Calculated properties

Q: What does revPBE give for C15 TaV2?
A: The unit cell volume (Z = 8) is 367.9 Å³.

Q: What does PBE give for cubic YSn3?
A: The unit cell volume (4 atoms) is 105.0 Å³ and the volume per atom is 26.26 Å³.

Q: What does PET-MAD-S 1.6 (machine-learned potential) give for TiWCP [R3m]?
A: The unit cell volume (hexagonal axes, Z = 3) is 152.3 Å³ and the volume per atom is 12.69 Å³.

Task: estimate the r2SCAN result for SrPb2V2O8 [R-3m].
Answer: unit cell volume (hexagonal axes, Z = 3) 562.9 Å³ and volume per atom 14.43 Å³